DFT results

crystal	space group	functional	result
InSb2Te4	Cmcm, no. 63	r2SCAN+rVV10	avg. Bader charge (In) 0.69 e; avg. Bader charge (Sb) 0.59 e; avg. Bader charge (Te) -0.47 e
Zn2Sn3O8	C2/m, no. 12	DFT (r2SCAN)	avg. Bader charge (Zn) 1.35 e; avg. Bader charge (Sn) 2.54 e; avg. Bader charge (O) -1.29 e
V2NiAu	P4/mmm, no. 123	DFT (r2SCAN)	avg. Bader charge (V) 0.87 e; avg. Bader charge (Ni) -0.40 e; avg. Bader charge (Au) -1.33 e
Ga6Sn	P4/nbm, no. 125	DFT (r2SCAN)	avg. Bader charge (Ga) -0.05 e; avg. Bader charge (Sn) 0.31 e
BaZn6Al2	P4/mmm	DFT (r2SCAN)	avg. Bader charge (Ba) 1.13 e; avg. Bader charge (Zn) -0.33 e; avg. Bader charge (Al) 0.41 e
CrHfSe4	P2/m, no. 10	r2SCAN+rVV10	avg. Bader charge (Cr) 1.23 e; avg. Bader charge (Hf) 2.03 e; avg. Bader charge (Se) -0.81 e
Hf6Al2N	Fm-3m, no. 225	DFT (r2SCAN)	avg. Bader charge (Hf) 0.66 e; avg. Bader charge (Al) -0.95 e; avg. Bader charge (N) -2.07 e
ScMoC2	R-3m, no. 166	DFT (r2SCAN)	avg. Bader charge (Sc) 1.70 e; avg. Bader charge (Mo) 1.58 e; avg. Bader charge (C) -1.64 e
KGdCdTe3	Cmcm, no. 63	r2SCAN+rVV10	avg. Bader charge (K) 0.82 e; avg. Bader charge (Gd) 1.76 e; avg. Bader charge (Cd) 0.45 e; avg. Bader charge (Te) -1.01 e
Fr2ZnF5	P4/mmm, no. 123	DFT (r2SCAN)	avg. Bader charge (Fr) 0.95 e; avg. Bader charge (Zn) 1.72 e; avg. Bader charge (F) -0.72 e
CeLuCu2O2Te2	P4mm, no. 99	DFT (r2SCAN)	avg. Bader charge (Ce) 1.96 e; avg. Bader charge (Lu) 2.12 e; avg. Bader charge (Cu) 0.24 e; avg. Bader charge (O) -1.38 e; avg. Bader charge (Te) -0.89 e
CaPdO3	Pnma, no. 62	DFT (r2SCAN)	avg. Bader charge (Ca) 1.60 e; avg. Bader charge (Pd) 1.47 e; avg. Bader charge (O) -1.02 e
Cs3U2NpSe6	C2/m, no. 12	r2SCAN+rVV10	avg. Bader charge (Cs) 0.77 e; avg. Bader charge (U) 1.84 e; avg. Bader charge (Np) 1.79 e; avg. Bader charge (Se) -1.29 e
NbMoNi6	Pmm2, no. 25	DFT (r2SCAN)	avg. Bader charge (Nb) 1.29 e; avg. Bader charge (Mo) 0.77 e; avg. Bader charge (Ni) -0.34 e
YFeSn3	Cmmm, no. 65	DFT (r2SCAN)	avg. Bader charge (Y) 1.66 e; avg. Bader charge (Fe) -0.31 e; avg. Bader charge (Sn) -0.45 e
Y2Pd2Ga	Immm, no. 71	DFT (r2SCAN)	avg. Bader charge (Y) 1.65 e; avg. Bader charge (Pd) -1.36 e; avg. Bader charge (Ga) -0.56 e
Y3Ga4Al4	Immm, no. 71	DFT (r2SCAN)	avg. Bader charge (Y) 1.54 e; avg. Bader charge (Ga) -1.73 e; avg. Bader charge (Al) 0.58 e
C21H14ClNO	P-1	r2SCAN+rVV10	avg. Bader charge (C) 0.09 e; avg. Bader charge (H) 0.07 e; avg. Bader charge (O) -1.24 e; avg. Bader charge (N) -1.31 e; avg. Bader charge (Cl) -0.27 e
SrLaGa3O7	Cmm2, no. 35	DFT (r2SCAN)	avg. Bader charge (Sr) 1.66 e; avg. Bader charge (La) 2.23 e; avg. Bader charge (Ga) 1.89 e; avg. Bader charge (O) -1.37 e
ScZrN	P-6m2, no. 187	DFT (r2SCAN)	avg. Bader charge (Sc) 1.53 e; avg. Bader charge (Zr) 0.40 e; avg. Bader charge (N) -1.93 e
Ca2RhPd3Ga4	P-4m2, no. 115	DFT (r2SCAN)	avg. Bader charge (Ca) 1.45 e; avg. Bader charge (Rh) -0.80 e; avg. Bader charge (Pd) -1.00 e; avg. Bader charge (Ga) 0.23 e
Hf3ZrN2	C2/m	DFT (r2SCAN)	avg. Bader charge (Hf) 1.01 e; avg. Bader charge (Zr) 1.23 e; avg. Bader charge (N) -1.97 e
Ca2La3Pt2	C2/m, no. 12	DFT (r2SCAN)	avg. Bader charge (Ca) 1.19 e; avg. Bader charge (La) 0.75 e; avg. Bader charge (Pt) -2.32 e
Rb2PtF8	C2/m, no. 12	DFT (r2SCAN)	avg. Bader charge (Rb) 0.94 e; avg. Bader charge (Pt) 2.33 e; avg. Bader charge (F) -0.53 e